- tetragonal AsCuSiZr (No. 129): HSE06+SOC undoped conductivity over relaxation time (a, 300 K) 340 ×10¹⁸ per Ω m s, undoped conductivity over relaxation time (a, 600 K) 330 ×10¹⁸ per Ω m s, undoped conductivity over relaxation time (a, 900 K) 320 ×10¹⁸ per Ω m s, undoped conductivity over relaxation time (c, 300 K) 86 ×10¹⁸ per Ω m s, undoped conductivity over relaxation time (c, 600 K) 86 ×10¹⁸ per Ω m s, undoped conductivity over relaxation time (c, 900 K) 88 ×10¹⁸ per Ω m s
- In2GeSe (I-42d): r2SCAN+SOC (remark: The undoped crystal's own electrons and holes change the coefficient by 10 μV/K or more up to 10¹⁸ per cm³ at 300 K, up to 10¹⁹ at 600 K and up to 10²⁰ at 900 K, and the second set's often at heavier doping and lower temperature too. Those values, of which some even have their sign reversed, hang on the gap, and on giving electrons and holes the same relaxation time. r2SCAN usually makes a gap too narrow. HSE06 gives these bands a gap of 0.43 eV) undoped conductivity over relaxation time (a, 300 K) 0.070 ×10¹⁸ per Ω m s, undoped conductivity over relaxation time (a, 600 K) 0.64 ×10¹⁸ per Ω m s, undoped conductivity over relaxation time (a, 900 K) 1.7 ×10¹⁸ per Ω m s, undoped conductivity over relaxation time (c, 300 K) 0.069 ×10¹⁸ per Ω m s, undoped conductivity over relaxation time (c, 600 K) 0.63 ×10¹⁸ per Ω m s, undoped conductivity over relaxation time (c, 900 K) 1.6 ×10¹⁸ per Ω m s
- monoclinic RhAs2 (rhodium diarsenide) (No. 14): r2SCAN+SOC (remark: The undoped crystal's own electrons and holes change the coefficient by 10 μV/K or more up to 10¹⁹ per cm³ at 600 K and up to 10²⁰ at 900 K, and the second set's often at heavier doping and lower temperature too. Those values hang on the gap, and on giving electrons and holes the same relaxation time. r2SCAN usually makes a gap too narrow. HSE06 gives these bands a gap of 0.68 eV) undoped conductivity over relaxation time (third, 300 K) 0.00077 ×10¹⁸ per Ω m s, undoped conductivity over relaxation time (third, 600 K) 0.15 ×10¹⁸ per Ω m s, undoped conductivity over relaxation time (third, 900 K) 1.3 ×10¹⁸ per Ω m s
- 1T-SSeSn: HSE06+SOC undoped conductivity over relaxation time (a, 900 K) 0.0024 ×10¹⁸ per Ω m s, undoped conductivity over relaxation time (c, 900 K) 0.00074 ×10¹⁸ per Ω m s
- monoclinic Ag2BaSSiTe3 (No. 8): HSE06+SOC undoped conductivity over relaxation time (600 K) 1.1e-05 ×10¹⁸ per Ω m s, undoped conductivity over relaxation time (900 K) 0.0014 ×10¹⁸ per Ω m s
- monoclinic Ba2NSbZn (No. 11): r2SCAN+SOC (remark: The undoped crystal's own electrons and holes change the coefficient by 10 μV/K or more up to 10¹⁸ per cm³ at 600 K and up to 10¹⁹ at 900 K, and the second set's often at heavier doping and lower temperature too. Those values hang on the gap, and on giving electrons and holes the same relaxation time. r2SCAN usually makes a gap too narrow. HSE06 gives these bands a gap of 0.96 eV) undoped conductivity over relaxation time (best conducting, 300 K) 6.7e-05 ×10¹⁸ per Ω m s, undoped conductivity over relaxation time (best conducting, 600 K) 0.073 ×10¹⁸ per Ω m s, undoped conductivity over relaxation time (best conducting, 900 K) 0.92 ×10¹⁸ per Ω m s, undoped conductivity over relaxation time (second, 300 K) 1.7e-05 ×10¹⁸ per Ω m s, undoped conductivity over relaxation time (second, 600 K) 0.017 ×10¹⁸ per Ω m s, undoped conductivity over relaxation time (second, 900 K) 0.20 ×10¹⁸ per Ω m s
- orthorhombic Ag2S4SiSn (No. 31): r2SCAN+SOC undoped conductivity over relaxation time (900 K) 7.5e-05 ×10¹⁸ per Ω m s
- InGeSe (R-3m): r2SCAN+SOC (remark: The undoped crystal's own electrons and holes change the coefficient by 10 μV/K or more up to 10¹⁸ per cm³ at 600 K and up to 10¹⁹ at 900 K, and the second set's often at heavier doping and lower temperature too. Those values hang on the gap, and on giving electrons and holes the same relaxation time. r2SCAN usually makes a gap too narrow. HSE06 gives these bands a gap of 0.71 eV) undoped conductivity over relaxation time (300 K) 0.00033 ×10¹⁸ per Ω m s, undoped conductivity over relaxation time (600 K) 0.046 ×10¹⁸ per Ω m s, undoped conductivity over relaxation time (900 K) 0.30 ×10¹⁸ per Ω m s
- orthorhombic As2CdSr2 (No. 36): HSE06+SOC undoped conductivity over relaxation time (600 K) 2.6e-05 ×10¹⁸ per Ω m s, undoped conductivity over relaxation time (900 K) 0.0024 ×10¹⁸ per Ω m s
- orthorhombic Al2Sn2Sr3 (No. 71): r2SCAN+SOC (remark: The undoped crystal's own electrons and holes change the coefficient by 10 μV/K or more up to 10²¹ per cm³ at 300 K, up to 10²¹ at 600 K and up to 10²¹ at 900 K, and the second set's often at heavier doping and lower temperature too. Those values, of which some even have their sign reversed, hang on the overlap, and on giving electrons and holes the same relaxation time. r2SCAN can close a real gap. HSE06 gives these bands no gap) undoped conductivity over relaxation time (300 K) 110 ×10¹⁸ per Ω m s, undoped conductivity over relaxation time (600 K) 110 ×10¹⁸ per Ω m s, undoped conductivity over relaxation time (900 K) 110 ×10¹⁸ per Ω m s
- tetragonal Ba4CuO12W2Y (No. 123): HSE06+SOC undoped conductivity over relaxation time (a, 900 K) 0.0049 ×10¹⁸ per Ω m s, undoped conductivity over relaxation time (c, 900 K) 0.00060 ×10¹⁸ per Ω m s
- monoclinic Bi3CuS5 (No. 12): HSE06+SOC undoped conductivity over relaxation time (third, 300 K) 0.00045 ×10¹⁸ per Ω m s, undoped conductivity over relaxation time (third, 600 K) 0.027 ×10¹⁸ per Ω m s, undoped conductivity over relaxation time (third, 900 K) 0.11 ×10¹⁸ per Ω m s
- monoclinic BiS3Sb3Te3 (No. 8): HSE06+SOC undoped conductivity over relaxation time (third, 300 K) 0.0012 ×10¹⁸ per Ω m s, undoped conductivity over relaxation time (third, 600 K) 0.045 ×10¹⁸ per Ω m s, undoped conductivity over relaxation time (third, 900 K) 0.20 ×10¹⁸ per Ω m s
- orthorhombic Ag2BaGeSe4 (No. 23): HSE06+SOC undoped conductivity over relaxation time (600 K) 0.00033 ×10¹⁸ per Ω m s, undoped conductivity over relaxation time (900 K) 0.013 ×10¹⁸ per Ω m s
- tetradymite-type Sb2SeTe2: r2SCAN+SOC (remark: The undoped crystal's own electrons and holes change the coefficient by 10 μV/K or more up to 10¹⁸ per cm³ at 300 K, up to 10¹⁹ at 600 K and up to 10²⁰ at 900 K, and the second set's often at heavier doping and lower temperature too. Those values hang on the gap, and on giving electrons and holes the same relaxation time. r2SCAN usually makes a gap too narrow. HSE06 gives these bands a gap of 0.03 eV) undoped conductivity over relaxation time (a, 300 K) 0.10 ×10¹⁸ per Ω m s, undoped conductivity over relaxation time (a, 600 K) 0.78 ×10¹⁸ per Ω m s, undoped conductivity over relaxation time (a, 900 K) 2.7 ×10¹⁸ per Ω m s, undoped conductivity over relaxation time (c, 300 K) 0.036 ×10¹⁸ per Ω m s, undoped conductivity over relaxation time (c, 600 K) 0.25 ×10¹⁸ per Ω m s, undoped conductivity over relaxation time (c, 900 K) 0.90 ×10¹⁸ per Ω m s
- chalcopyrite Ga2AsP (I-42d): r2SCAN+SOC undoped conductivity over relaxation time (a, 900 K) 0.00069 ×10¹⁸ per Ω m s, undoped conductivity over relaxation time (c, 900 K) 0.00066 ×10¹⁸ per Ω m s